Simulation summary

compound, space group, case, theory, remark, result
Ta9Co2S6, P-62m, "Ni_Co center, 1/4 substitution", HISS, -, density of states N(E) averaged over approximately EF ± 0.4 eV 0.319 states/eV per atom
Cd7S5SeTe, R3m, -, r²SCAN, -, density of states N(E) averaged over approximately EF ± 0.4 eV 0.091 states/eV per atom
Mg2Rh5B2Ge, P4/mbm, "Ga substituting for Ge, 1 in 4", HISS, -, density of states N(E) averaged over approximately EF ± 0.4 eV 0.142 states/eV per atom
ScAl2Si, P4/mmm, "Ni_Al center, 1/16 substitution", DFT-LDA, doubtful: the result may owe much to the strain of another method's geometry, density of states N(E) averaged over approximately EF ± 0.4 eV 0.434 states/eV per atom
Mn2Fe3Co, P3m1, "Ru_Co center, 1/6 substitution", r²SCAN, -, density of states N(E) averaged over approximately EF ± 0.4 eV 0.925 states/eV per atom; DOS spin polarization near EF 32.92 %; net spin magnetic moment per cell 71.65 μ_B; largest on-site spin moment 2.636 μ_B
La2Ni2Ga, C2/c, "Cd_Ga center, 1/6 substitution", r²SCAN, -, density of states N(E) averaged over approximately EF ± 0.4 eV 0.712 states/eV per atom
MoAl4, P1, "Cd_Al center (site 2 of 7), 1/24 substitution", HSE, -, density of states N(E) averaged over approximately EF ± 0.4 eV 0.292 states/eV per atom
TaTiIr2Rh2Zn2, P-4m2, superlattice period 1 + 1, r²SCAN, "doubtful: the average over energy may be far from the value at the Fermi level itself, and can even change the other way", density of states N(E) averaged over approximately EF ± 0.4 eV 0.288 states/eV per atom
Sc2Co3In, P6_3/mmc, -, HSE, doubtful: it relaxed to a cell whose proportions differ from the given one's by over 8%, density of states N(E) averaged over approximately EF ± 0.4 eV 0.416 states/eV per atom; DOS spin polarization near EF -18.70 %; largest on-site spin moment 1.988 μ_B
Ta2Sn3Se10, P-3m1, "neutral Li_i center, supercell size: 45 atoms", r2SCAN+D3(BJ), -, density of states N(E) averaged over approximately EF ± 0.4 eV 0.340 states/eV per atom
TiNi4, I4/m, -, HSE, -, density of states N(E) averaged over approximately EF ± 0.4 eV 0.703 states/eV per atom
Nb5Si2P, Fmmm, -, r²SCAN, -, density of states N(E) averaged over approximately EF ± 0.4 eV 0.487 states/eV per atom
Ca3MgCu2, P4/mmm, -, AM05, -, density of states N(E) averaged over approximately EF ± 0.4 eV 0.734 states/eV per atom
CaMn4Al8, I4/mmm, "neutral V_Mn center, supercell size: 26 atoms", GGA-PBEsol, -, density of states N(E) averaged over approximately EF ± 0.4 eV 0.741 states/eV per atom; DOS spin polarization near EF -4.53 %; net spin magnetic moment per cell 1.192 μ_B; largest on-site spin moment 0.769 μ_B
Ti4Nb4Mo7Pb, Imma, dopants far apart, vdW-DF3-opt1, -, density of states N(E) averaged over approximately EF ± 0.4 eV 0.966 states/eV per atom
Hf2Zr2NbS10, P3m1, "neutral V_S center (site 1 of 10), supercell size: 45 atoms", r2SCAN+D3(BJ), -, density of states N(E) averaged over approximately EF ± 0.4 eV 0.336 states/eV per atom
ScTaN2, R3m, -, WC, -, density of states N(E) averaged over approximately EF ± 0.4 eV 0.099 states/eV per atom
Ag3AuIn8, I4/m, -, GGA-PBEsol, doubtful, density of states N(E) averaged over approximately EF ± 0.4 eV 0.357 states/eV per atom
filled skutterudite LaRu4Sb12, -, "+1.5% [001] uniaxial strain, lateral dimensions fixed", GGA-PBEsol, -, density of states N(E) averaged over approximately EF ± 0.4 eV 0.522 states/eV per atom; energy relative to the unstrained structure 3.325 meV/atom; axial stress under uniaxial loading (tensile positive) 3.010 GPa
HfTaS2Se2, P3m1, "Cl_S center (next to 3 Hf), 1/8 substitution", rVV10, -, density of states N(E) averaged over approximately EF ± 0.4 eV 0.439 states/eV per atom
Mo2ZnO4, Fd-3m, "+1.5% [110] uniaxial strain, lateral dimensions fixed", WC, -, density of states N(E) averaged over approximately EF ± 0.4 eV 0.523 states/eV per atom
CrTi2ZrN4, P4/mmm, -, r2SCAN+rVV10, -, density of states N(E) averaged over approximately EF ± 0.4 eV 0.408 states/eV per atom; DOS spin polarization near EF 3.62 %; largest on-site spin moment 2.679 μ_B
La3Sn, Pm-3m, -, vdW-DF-C09, -, density of states N(E) averaged over approximately EF ± 0.4 eV 1.113 states/eV per atom
HfCoSi, Pnma, -, r2SCAN+SOC, -, density of states N(E) averaged over approximately EF ± 0.4 eV 0.641 states/eV per atom
Ru8GeSi7, P4/mmm, -, rev-vdW-DF2, -, density of states N(E) averaged over approximately EF ± 0.4 eV 0.186 states/eV per atom
Sc3YN2, P63/mmc, "+2.4% biaxial strain in the (0001) plane, other dimensions held", r²SCAN, -, density of states N(E) averaged over approximately EF ± 0.4 eV 0.778 states/eV per atom; energy relative to the unstrained structure 16.04 meV/atom; average in-plane stress (tensile positive) 6.100 GPa
Ba10InGa, I4/mmm, -, r2SCAN+SOC, -, density of states N(E) averaged over approximately EF ± 0.4 eV 1.362 states/eV per atom
YPdAl5, P4/mmm, "neutral Al vacancy (12-fold site), 28-atom cell", GGA-PBEsol, -, density of states N(E) averaged over approximately EF ± 0.4 eV 0.286 states/eV per atom
η-Ti4Cu2O, -, "Fe_Ti center (6-fold site), 1/16 substitution", r²SCAN, "doubtful: the cells may be in different spin or electronic states, so their differences needn't come from the stated change", density of states N(E) averaged over approximately EF ± 0.4 eV 0.652 states/eV per atom; DOS spin polarization near EF -1.92 %; net spin magnetic moment per cell 3.04 μ_B
Hf2WV2Se10, P-3m1, -, r2SCAN+rVV10, -, density of states N(E) averaged over approximately EF ± 0.4 eV 0.412 states/eV per atom; DOS spin polarization near EF 54.91 %; largest on-site spin moment 1.428 μ_B
Ag4In19Pb, Cm, -, SOGGA11, -, density of states N(E) averaged over approximately EF ± 0.4 eV 0.426 states/eV per atom
Ni2GaO4, I4_1/amd, "Co_Ni center, 1/8 substitution", r2SCAN+rVV10, -, density of states N(E) averaged over approximately EF ± 0.4 eV 0.356 states/eV per atom; DOS spin polarization near EF 86.81 %; net spin magnetic moment per cell 11 μ_B; largest on-site spin moment 1.463 μ_B